AlPS$_4$ [P$\bar{4}$2c]; r2SCAN and r2SCAN+rVV10; n$_o$ 2.047; index of refraction for c-polarized light 2.008
Ag3NbSe2S2 [Cmm2]; r2SCAN and r2SCAN+rVV10; refractive index for light polarized along the a axis 2.272; refractive index for light polarized along the b axis 2.295; index of refraction for c-polarized light 2.269
InScS$_3$ [Cmc2$_1$]; r2SCAN meta-GGA; refractive index for light polarized along the a axis 2.563; refractive index for light polarized along the b axis 2.244; index of refraction for c-polarized light 2.637
In$_2$ZnTe$_3$S [P1]; r2SCAN meta-GGA; n for E ∥ (θ = 51° from z, φ = −135° from x) 2.743; n for E ∥ (θ = 49° from z, φ = 0° from x) 2.881; n for E ∥ (θ = 66° from z, φ = 113° from x) 2.900
clinobarylite (Be$_2$BaSi$_2$O$_7$); r2SCAN meta-GGA; refractive index for light polarized along the a axis 1.697; refractive index for light polarized along the b axis 1.708; index of refraction for c-polarized light 1.704 [experiment: Be2BaSi2O7 (barylite, orthorhombic): refractive index = 1.7 (at 589 nm, single value)]
Rb2TeSe2 [Cmc21]; r2SCAN and r2SCAN+rVV10; refractive index for light polarized along the a axis 2.894; refractive index for light polarized along the b axis 1.908; index of refraction for c-polarized light 2.679
ScGe2TaO8 [I-4m2]; r2SCAN meta-GGA; n$_o$ 2.048; index of refraction for c-polarized light 2.162
Al$_2$GaCu$_3$Se$_6$ [C2]; r2SCAN meta-GGA; n for E ∥ (θ = 1° from z, φ = 180° from x) 2.772; refractive index for light polarized along the b axis 2.773; n for E ∥ (θ = 89° from z, φ = 0° from x) 2.779
C24H20BNa [I-42m]; r2SCAN and r2SCAN+rVV10; n$_o$ 1.693; index of refraction for c-polarized light 1.627
CaHPO4·2H2O [Cc]; r2SCAN and r2SCAN+rVV10; n for E ∥ (θ = 27° from z, φ = 180° from x) 1.568; n for E ∥ (θ = 63° from z, φ = 0° from x) 1.572; refractive index for light polarized along the b axis 1.579 [experiment: refractive index = 1.557 (brushite, at 589 nm)]
V$_6$Ca$_{10}$O$_{25}$ [P$\bar{6}$]; r2SCAN meta-GGA; n$_o$ 1.839; index of refraction for c-polarized light 1.824
AsS$_5$F [P1]; r2SCAN meta-GGA; n for E ∥ (θ = 5° from z, φ = −140° from x) 2.018; n for E ∥ (θ = 85° from z, φ = 59° from x) 2.352; n for E ∥ (θ = 88° from z, φ = −31° from x) 2.565
LaSi$_3$N$_5$ [P2$_1$2$_1$2$_1$]; r2SCAN meta-GGA; refractive index for light polarized along the a axis 2.238; refractive index for light polarized along the b axis 2.233; index of refraction for c-polarized light 2.223
ZnCa$_2$Sb$_2$ [Cmc2$_1$]; r2SCAN and r2SCAN+rVV10; refractive index for light polarized along the a axis 3.373; refractive index for light polarized along the b axis 3.324; index of refraction for c-polarized light 3.295
AlInZnTe$_2$Se$_2$ [P1]; r2SCAN and r2SCAN+rVV10; n for E ∥ (θ = 70° from z, φ = 170° from x) 2.676; n for E ∥ (θ = 49° from z, φ = 62° from x) 2.690; n for E ∥ (θ = 47° from z, φ = −81° from x) 2.746